First-principles data

crystal, symmetry, measured, method, bulk modulus [GPa]
In₂Ga₅N₇, "R3m, No. 160", -, DFT (PBEsol), 167
PbHfO3, P21/m, "PbHfO3 (orthorhombic perovskite, Pbam): bulk modulus 142 GPa", DFT (r2SCAN), 87
H₂SeO₃, "P2₁2₁2₁, No. 19", -, r2SCAN+rVV10, 24
Sc5As4Se, R3m, -, DFT (r2SCAN), 90
C₁₀H₁₀ClNO, "P2₁, No. 4", -, r2SCAN+rVV10, 14
BaLuPd₂P₂, "P3̄m1, No. 164", -, hybrid DFT (HSE06), 94
Al2Ge2Te7, C2/m, -, PET-OMat-S (machine-learned potential), 20
BaZnCl₄, "Pnna, No. 52", -, r2SCAN+rVV10, 27